Formula; Symmetry; Theory; Remark; Result
Sr15LaBi12Br4; Im-3m; r²SCAN+rVV10; -; magnetic moment per formula unit 0.00 μB
UCu2P2; P-3m1; HISS; other calculations of this phase find no net moment; total spin moment 2.0 μB/formula unit
Gd6MnSi2S14; P3; r2SCAN meta-GGA; -; magnetic moment 0.00 μB/formula unit
CCl4; I-43m; rev-vdW-DF2; -; magnetic moment 0.00 μB per formula unit
CdGe3S4; R-3m; r²SCAN+rVV10; -; magnetic moment 0.00 μB/formula unit
PdTcBr6; R3; r²SCAN+rVV10; -; total magnetic moment 1.00 μB per formula unit
Cu3Zn2S5; P63/mmc; r2SCAN meta-GGA; -; total magnetic moment per formula unit 0.00 μB
Fe15Pd44B; P4/m; r2SCAN meta-GGA; -; total magnetic moment per formula unit 65.80 μB
half-Heusler NbRhSn; -; r²SCAN+rVV10; -; net moment 0.00 μB/formula unit
GdPt2In7; I4/mmm; PBE+U; other calculations of this phase find no net moment; net magnetic moment 7.13 μB/formula unit
Nb3SeI3Cl4; P3m1; rev-vdW-DF2; -; magnetic moment 0.00 μB per formula unit
Ba5Ru2O9(O2); C2/c; r2SCAN meta-GGA; -; magnetic moment per formula unit 0.00 μB
TlSbVO4; P4322; PBE+U; -; total spin moment 0.00 μB per formula unit
LaPd6In8Pb2; I4/mmm; r2SCAN meta-GGA; -; magnetic moment 0.00 μB/formula unit
Fe7Ru; Fm-3m; rVV10; another spin order may be lower; total spin moment 16.53 μB per formula unit
LaNiO2; R-3m; DFT (PBEsol); another spin order may be lower; net magnetic moment per formula unit 1.0 μB
LaTi2SnC; P4/mmm; DFT-LDA; another spin order may be lower; magnetic moment per formula unit 0.75 μB
full-Heusler CrCo2In; -; DFT-LDA; other calculations of this phase find no net moment; magnetic moment 3.08 μB per formula unit
Mn4FeAs4; I4/m; r2SCAN meta-GGA; -; magnetic moment 0.00 μB per formula unit
CdSb; Immm; r2SCAN meta-GGA; -; net magnetic moment 0.00 μB per formula unit
Ti2O3F2; C2/c; r2SCAN meta-GGA; -; magnetic moment 0.00 μB/formula unit
Ba3Mn2O7; Imm2; r2SCAN meta-GGA; another spin order may be lower; total magnetic moment 6.0 μB per formula unit
Ta2S5; C2/m; rev-vdW-DF2; -; magnetic moment 0.00 μB per formula unit
Zr2Cu8Be9; R-3m; DFT (PBE); -; magnetic moment 0.00 μB per formula unit
TaIr4Ge; I4/mmm; r2SCAN meta-GGA; -; magnetic moment 0.00 μB per formula unit
Zr5Ti5Sn6; Amm2; r2SCAN meta-GGA; -; net moment 0.00 μB/formula unit
La2Ni2Ir; C2/m; r2SCAN meta-GGA; -; magnetic moment per formula unit 0.00 μB
RaIn2Po4; Fddd; r2SCAN meta-GGA; -; total spin moment 0.00 μB per formula unit
CuHg2GaTe4; I-42m; r²SCAN+rVV10; -; net moment 0.00 μB/formula unit
pyrope (Mg3Al2Si3O12); -; r2SCAN meta-GGA; -; total spin moment per formula unit 0.00 μB
FeMo; Pm-3m; rSCAN; another spin order may be lower; magnetic moment 2.14 μB per formula unit
Ca3Rh4Ge4; I-43m; r2SCAN meta-GGA; -; magnetic moment 0.00 μB per formula unit